## hexagonal Pt2Si3 [P63/mmc], +3% (10-10) biaxial strain
PBEsol+SOC results
density of states within about 0.2 eV of the Fermi level: 0.322 states/eV per atom

## hexagonal ZrNi2Hg3 [P6/mmm]
SCAN results
density of states within about 0.2 eV of the Fermi level: 0.731 states/eV per atom

## hexagonal HfNbAsP [P63mc]
vdW-DF3-opt1 results
density of states within about 0.2 eV of the Fermi level: 0.441 states/eV per atom

## monoclinic Zn2Al [C2/c]
r2SCAN results
density of states within about 0.2 eV of the Fermi level: 0.280 states/eV per atom

## L12 TiPd3, (111) in-plane biaxial strain of +2.4%, no out-of-plane cell relaxation
LDA results
remark: doubtful: the average over energy may be far from the value at the Fermi level itself, and can even change the other way
density of states within about 0.2 eV of the Fermi level: 0.615 states/eV per atom
mean Fermi velocity: 1.992 10⁵ m/s

## tetragonal Ta2SiP [P4mm], with the lattice vectors of W2SiP
HSE12s results
density of states within about 0.2 eV of the Fermi level: 0.350 states/eV per atom
mean Fermi velocity: 5.301 10⁵ m/s

## tetragonal MnPt5Fe2 [I4/mmm]
PBEsol results
remark: not the ground state
density of states within about 0.2 eV of the Fermi level: 0.884 states/eV per atom
spin polarisation near the Fermi level: -16.74 %
shear modulus (Hill average): 98.01 GPa
Young's modulus (Hill average): 257.5 GPa
elastic constant C11: 386.5 GPa
elastic constant C12: 121.9 GPa

## tetragonal NiAuIn4 [P4/mmm]
SCAN results
density of states within about 0.2 eV of the Fermi level: 0.353 states/eV per atom